DFT results

Compound  Symmetry  Case  Functional  Remark  Result
RbLiZnO2  I-4m2  -  GGA-PBEsol  -  lowest optical phonon frequency at Γ (imaginary shown as negative) 48.87 1/cm
vanadium tetraphosphide  C2/c  (100) in-plane biaxial strain of -2.4%, no out-of-plane cell relaxation  GGA-PBEsol  without LO-TO splitting  highest-frequency Γ mode without LO–TO splitting 530 1/cm
Ca$_4$SrO$_5$  C2/m  -  r²SCAN  -  wavenumber of the most intense infrared band 231 1/cm; intensity of the strongest infrared line 1543 km/mol; total infrared intensity 6816 km/mol; highest polar longitudinal optical phonon frequency 553 1/cm
SnBaI$_4$  P2/c  -  HSE  -  formation energy -1.26 eV atom⁻¹
Pb$_2$PdNiSc$_2$Li$_2$  P$\bar{4}$m2  -  r2SCAN shifted to the HSE06 gap with spin–orbit coupling  -  long-wavelength limit of the optical refractive index n$_∞$ 4.74; optical dielectric constant 22.5; real part of the complex refractive index at 589 nm 4.58; birefringence in the long-wavelength limit 0.029; double refraction for 589 nm light 0.258; threshold energy for direct absorption of 1 per micrometer 0.81 eV
SrSO3  P21/m  -  r²SCAN  -  elastic stiffness C44 25.0 GPa; elastic stiffness C55 33.3 GPa; elastic stiffness C66 42.6 GPa; elastic stiffness C15 10.3 GPa; elastic stiffness C25 1.7 GPa; elastic stiffness C35 17.6 GPa
RhLa$_2$Si$_3$  P6/mmm  -  r²SCAN  -  resistivity ρ$_a$ at room temperature 42 micro-ohm cm; resistivity parallel to c at room temperature 44 micro-ohm cm
Al2Si2O5(OH)4  P1  -  r2SCAN+rVV10  -  averaged Al self-IFC 347 N/m; averaged H self-IFC 288 N/m; averaged Si self-IFC 788 N/m; averaged O self-IFC 424 N/m
SnIn$_3$La$_4$  Pmm2  -  r²SCAN  -  elastic stiffness C44 20.6 GPa; elastic stiffness C55 20.0 GPa; elastic stiffness C66 52.5 GPa
BeRb$_2$GeO$_4$  Fddd  -  HSE  -  calculated E$_g$^dir 5.41 eV; calculated band-gap energy (incl. SOC) 5.41 eV
PtPdRb$_4$Se$_4$  C2/m  -  SevenNet-l3i5 (machine-learned potential)  -  shear modulus (VRH average) 10.94 GPa; VRH Young's modulus 28.69 GPa; highest Γ-point phonon frequency of the simulation cell 206.6 1/cm; mixing energy relative to Rb$_2$PdSe$_2$ and Rb$_2$PtSe$_2$ in the Immm structure 1.929 meV per atom; ν$_{VRH}$ 0.312; polycrystalline longitudinal sound velocity 2.773 km s⁻¹
MgCdSi2P4  I-4  self-trapped electron  r²SCAN  no self-trapped carrier was found  trapping energy E$_{trap}$ 0.00 eV